Computed values

We ran r²SCAN on EuZn2Si2O7 in Cmcm and found that its cell volume is 640.3 Å³ and its number of atoms in the cell is 48.
When strontium metatantalate (SrTa2O6) in C2/m is calculated with r²SCAN, the volume of the unit cell (Z = 2) is 266.0 Å³.